{"compound": "monoclinic gadolinium tungstate", "method": "r²SCAN", "cell volume V (68 atoms) [Å³]": 943.8}
{"compound": "rhombohedral cadmium gallium selenide (CdGa₂Se₄)", "space_group": "R3", "method": "r²SCAN+rVV10", "volume of the unit cell (hexagonal axes) [Å³]": 1710, "number of atoms in the cell": 63, "volume per atom [Å³]": 27.14}
{"compound": "hexagonal intermetallic Rh₂SnBi", "space_group": "P-6m2", "method": "r²SCAN", "volume of the conventional unit cell [Å³]": 80.04, "number of formula units Z": 1}
{"compound": "monoclinic zinc metasilicate (ZnSiO₃)", "space_group": "C2/m", "method": "GGA-PBEsol", "cell volume [Å³]": 240.3, "number of formula units Z": 4, "volume per atom [Å³]": 12.02}